First-principles data

Q: What does r2SCAN+rVV10 with HSE06 band edges give for a CaF2(111)/BaF2(111) junction?
A: The valence band offset Ev(CaF2) − Ev(BaF2) is -0.408 eV and the conduction band offset Ec(CaF2) − Ec(BaF2) is 0.249 eV.

Task: estimate the r2SCAN shifted to the HSE06 gap result for Eu2Te4O11 (C2/c).
Answer: computed offset of the absorption onset above the band gap 0.01 eV, lowest photon energy with direct absorption coefficient α_dir ≥ 10 μm⁻¹ 2.71 eV, coefficient of direct absorption for 589 nm light 0.00 per μm and ideal solar cell efficiency for a 0.5 μm thick absorber with direct absorption only 10.2 %

Task: estimate the r2SCAN+rVV10 result for C8H14O2N2 (P-1).
Answer: effective hole mass 5° away from the [110] direction 0.61 m0 and m* of holes at 11° from the normal to (001) 4.0 m0

Q: What does r2SCAN meta-GGA give for Na5Al(PO4)2F2 (P-3)?
A: The mass-specific isochoric heat capacity at 298 K is 0.882 J/g·K.

Task: estimate the DFT (PBEsol) result for Fe2CoPd (Cmmm, No. 65) (under biaxial strain of +1% in the (001) plane).
Answer: computed band-gap energy 0.00 eV

Task: estimate the r2SCAN meta-GGA result for Ca2IrAg (P4/mmm, No. 123).
Answer: volume 22.0 Å^3/atom

Task: estimate the r2SCAN meta-GGA result for Pd3Se (Immm, No. 71).
Answer: optical reflectivity R at 450 nm 58 %, optical reflectivity R at 550 nm 56 %, optical reflectivity R at 633 nm 54 % and optical reflectivity R at 650 nm 54 %

Q: What does HSE06 hybrid DFT give for Fr2Ga2As2O7 (Imm2, No. 44)?
A: The computed direct band gap is 4.88 eV, the computed band gap with SOC is 4.81 eV and the computed smallest direct gap including spin–orbit coupling (SOC) is 4.86 eV.

Task: estimate the r2SCAN meta-GGA result for Fe7Al3 (C2/m, No. 12).
Answer: bulk modulus B0 151 GPa

Task: estimate the r2SCAN with HSE06 band edges result for Sb on Ge's site in Y3CuGeS7 (P63) (in the growth that favours it most).
Answer: defect formation energy at the valence band maximum (q = +1) -0.14 eV, defect formation energy at the valence band maximum (q = 0) 1.45 eV and defect formation energy at the valence band maximum (q = -1) 3.21 eV

Task: estimate the r2SCAN with HSE06 band edges result for the Pt3Ru/SiO2 interface (remark: a learned potential made the glass; doubtful).
Answer: hole barrier height 4.208 eV

Q: What does MS-PBEl give for Ta7Ni (I4/mmm, No. 139) (under an applied pressure of 3 GPa)?
A: The volume is 16.6 Å^3/atom.

Task: estimate the r2SCAN+rVV10 result for TiSe3 (P21/m, No. 11) (calculated at 300 K).
Answer: median group velocity vg of the heat carriers in the direction of maximum thermal conductivity 2.1 km/s and median relaxation time τ of the heat carriers in the direction of maximum thermal conductivity 5.9 ps

Task: estimate the r2SCAN meta-GGA result for ordered Hf1.5Zr0.5Cu (P4mm, No. 99).
Answer: maximum ρλ over the transport axes 33.6 ×10⁻¹⁶ Ω m²

Q: What does r2SCAN meta-GGA give for baryte (BaSO4)?
A: The static k value is 10.6.
Experiment gives it a static permittivity of 7.7 (barite, single crystal, principal axis 3).

Q: What does DFT (PBEsol) give for TlErTe2 (R-3m, No. 166) (remark: not the ground state; doubtful)?
A: The volume is 32.6 Å^3/atom.